First-principles data

We ran derived from HSE06 and from an estimate of the branch point (r2SCAN+rVV10) on Mg$_2$ZnS$_3$ [Cc, no. 9] and found that its shifted branch-point energy relative to the conduction band minimum is -1.709 eV.